Simulation summary

formula	symmetry	method	result
LaHfTaO6	No. 149	PBE	calculated direct band gap 4.35 eV
VMnSi	P4/nmm	PBE	atomic volume 12.8 Å³ per atom